Computed values

At the r2SCAN level, Ta5B6 on top of N-terminated diamond(001) shows an areal energy density of the interface of 3.12 J/m2. At the r2SCAN level, Sc5Si3 on top of Si(110), with interfacial W shows an areal energy density of the interface of 0.47 J/m2.